* Ca3PdSn3Bi2 (P-62m): r²SCAN+rVV10 energy above hull (E_hull) 57 meV/atom, atomization energy per atom 3.63 eV per atom, N(EF) 0.42 per eV per atom, bare linear specific-heat coefficient γb 8.82 mJ/(mol K²), volumetric mass density 6.73 g/cm³, formation energy with SOC -0.673 eV per atom
* AgBiSn2Se4 (P2/m): r²SCAN+rVV10 energy above hull (E_hull) 49 meV/atom, atomization energy per atom 3.29 eV per atom, N(EF) 0.08 per eV per atom, bare linear specific-heat coefficient γb 1.60 mJ/(mol K²), volumetric mass density 7.06 g/cm³, formation energy with SOC -0.334 eV per atom
* Fe2CoB2 (Immm): r2SCAN energy above hull (E_hull) 89 meV/atom, atomization energy per atom 5.46 eV per atom, N(EF) 0.68 per eV per atom, bare linear specific-heat coefficient γb 8.00 mJ/(mol K²), volumetric mass density 7.36 g/cm³
* DyPdPb (P-62m): r2SCAN heat capacity Cv at 50 K 42.6 J/(mol K), heat capacity Cv at 100 K 63.6 J/(mol K), heat capacity Cv at 200 K 71.7 J/(mol K), heat capacity Cv at 298 K 73.5 J/(mol K), heat capacity Cv at 600 K 74.4 J/(mol K), heat capacity Cv at 1000 K 74.7 J/(mol K)
* Y4P3 (R-3m): r²SCAN+rVV10 energy above hull (E_hull) 26 meV/atom, atomization energy per atom 5.60 eV per atom, N(EF) 0.29 per eV per atom, bare linear specific-heat coefficient γb 4.83 mJ/(mol K²), volumetric mass density 4.26 g/cm³
* Ni2In3Sn (Fmm2): PBEsol+DMFT electronic specific heat coefficient Cel/T 7.530 mJ/(mol K²)
* SrCa12Zn6 (Im-3): r2SCAN energy above hull (E_hull) 54 meV/atom, atomization energy per atom 1.98 eV per atom, N(EF) 0.76 per eV per atom, bare linear specific-heat coefficient γb 34.2 mJ/(mol K²), volumetric mass density 2.49 g/cm³
* MgAg2GeS4 (P-42m): PET-OMAD-S (machine-learned potential) softest optical mode frequency at q = 0 (negative if unstable) 38.40 1/cm, coefficient of linear expansion at 300 K averaged over the three principal axes 3.383 ppm/K, mode-averaged Grüneisen parameter at T = 300 K 0.367, isobaric heat capacity at 300 K 181.44 J/(mol K), S(298.15 K) 269.04 J/(mol K)